{"formula": "chalcopyrite MgSiAs2", "sg": "I-42d", "case": "Mg vacancy", "xc": "DFT-HSE06", "remark": "further charges may be stable", "charge-state transition level (0/+2) referenced to the VBM [eV]": 0.11, "charge-state transition level (0/+2) under the CBM [eV]": 1.70, "acceptor ionization energy (−1/0) [eV]": 0.46, "charge-state transition level (−1/0) under the CBM [eV]": 1.35, "charge-state transition level (−2/−1) referenced to the VBM [eV]": 0.78, "charge-state transition level (−2/−1) under the CBM [eV]": 1.03}
{"formula": "Ca2RhIr2", "sg": "Immm", "xc": "DFT-r2SCAN", "3d-projected local density of states at the Fermi level per eV per calcium atom": 0.10, "4d-projected local density of states at the Fermi level per eV per rhodium atom": 0.47, "5d-projected local density of states at the Fermi level per eV per iridium atom": 0.48}